Simulation summary

formula  space group  functional  remark  result
Ba3GeCl2  Immm, #71  r2SCAN+rVV10  -  elongation of the equilibrium crystal shape 1.14; equilibrium crystal shape (ECS) flatness 1.65; percentage of total facet area from the dominant form in the equilibrium morphology 31 %; weighted surface energy γ̄ (Wulff shape) 0.39 J/m^2; formation energy of a 5 nm nanoparticle -1.700 eV per atom; sphericity of the equilibrium crystal shape 0.84
K2Ga3  I4/mmm, #139  r2SCAN+rVV10  with most of the surface rearranged  elongation of the equilibrium crystal shape 1.02; equilibrium crystal shape (ECS) flatness 1; percentage of total facet area from the dominant form in the equilibrium morphology 73 %; weighted surface energy γ̄ (Wulff shape) 0.43 J/m^2; formation energy of a 5 nm nanoparticle -0.133 eV per atom; sphericity of the equilibrium crystal shape 0.90
Sc5SiSe4  I4/m, #87  DFT-r2SCAN  -  elongation of the equilibrium crystal shape 1; equilibrium crystal shape (ECS) flatness 1.01; percentage of total facet area from the dominant form in the equilibrium morphology 50 %; weighted surface energy γ̄ (Wulff shape) 0.63 J/m^2; formation energy of a 5 nm nanoparticle -1.551 eV per atom; sphericity of the equilibrium crystal shape 0.84
U3Si2C2  I4/mmm  DFT-r2SCAN  -  elongation of the equilibrium crystal shape 1.09; equilibrium crystal shape (ECS) flatness 1; weighted surface energy γ̄ (Wulff shape) 1.52 J/m^2; formation energy of a 5 nm nanoparticle -0.197 eV per atom; sphericity of the equilibrium crystal shape 0.95
AcHgBi2  P4/mmm, #123  r2SCAN+rVV10  -  elongation of the equilibrium crystal shape 1.08; equilibrium crystal shape (ECS) flatness 1; weighted surface energy γ̄ (Wulff shape) 0.67 J/m^2; formation energy of a 5 nm nanoparticle -0.474 eV per atom; sphericity of the equilibrium crystal shape 0.94
Hf8N5  P-4m2, #115  DFT-r2SCAN  -  elongation of the equilibrium crystal shape 1; equilibrium crystal shape (ECS) flatness 1.02; percentage of total facet area from the dominant form in the equilibrium morphology 54 %; weighted surface energy γ̄ (Wulff shape) 1.861 J/m^2; formation energy of a 5 nm nanoparticle -1.246 eV per atom; sphericity of the equilibrium crystal shape 0.87
GdPd2O4  I4_1/a, #88  DFT-r2SCAN  -  elongation of the equilibrium crystal shape 1.26; equilibrium crystal shape (ECS) flatness 1; percentage of total facet area from the dominant form in the equilibrium morphology 33 %; weighted surface energy γ̄ (Wulff shape) 1.53 J/m^2; formation energy of a 5 nm nanoparticle -1.616 eV per atom; sphericity of the equilibrium crystal shape 0.95
CaLa5S8  I-4, #82  r2SCAN+rVV10  -  elongation of the equilibrium crystal shape 1; equilibrium crystal shape (ECS) flatness 1.01; weighted surface energy γ̄ (Wulff shape) 0.90 J/m^2; formation energy of a 5 nm nanoparticle -2.345 eV per atom; sphericity of the equilibrium crystal shape 0.97
NaLa2TaO6  P21/c  DFT-r2SCAN  -  elongation of the equilibrium crystal shape 1.113; equilibrium crystal shape (ECS) flatness 1.04; percentage of total facet area from the dominant form in the equilibrium morphology 22 %; weighted surface energy γ̄ (Wulff shape) 1.04 J/m^2; formation energy of a 5 nm nanoparticle -3.236 eV per atom; sphericity of the equilibrium crystal shape 0.94
ScTi2N3  Immm, #71  DFT-r2SCAN  -  elongation of the equilibrium crystal shape 1; equilibrium crystal shape (ECS) flatness 1; percentage of total facet area from the dominant form in the equilibrium morphology 67 %; weighted surface energy γ̄ (Wulff shape) 1.446 J/m^2; formation energy of a 5 nm nanoparticle -1.872 eV per atom; sphericity of the equilibrium crystal shape 0.81
Ca6Mg2Cd  P4_2/mnm, #136  r2SCAN+rVV10  -  elongation of the equilibrium crystal shape 1.07; equilibrium crystal shape (ECS) flatness 1; percentage of total facet area from the dominant form in the equilibrium morphology 32 %; weighted surface energy γ̄ (Wulff shape) 0.661 J/m^2; formation energy of a 5 nm nanoparticle 0.061 eV per atom; sphericity of the equilibrium crystal shape 0.95